DFT results

Formula	Symmetry	Theory	Remark	Result
Au4 Pd1	#71	EAM (force field)	-	volume per atom 17 Å^3/atom
glassy Si0.58B0.42OxNy (N/(N+O) = 0.18)	-	r2SCAN+rVV10	a learned potential made the glass	isochoric specific heat capacity from harmonic phonons at 500 K 1.06 kJ/(kg K); isochoric specific heat capacity from harmonic phonons at 600 K 1.14 kJ/(kg K)